Crystal	Symmetry	Case	Theory	Formation energy per atom [eV per atom]	measured
Ca₅Hg₃	I4/mcm	-	r2SCAN	-0.48	formation enthalpy = -360 kJ/mol, or -0.467 eV/atom (298 K, Knudsen effusion mass spectrometry)
Lu₈O₁₁	P2₁2₁2₁	no spin	r2SCAN	-3.69	-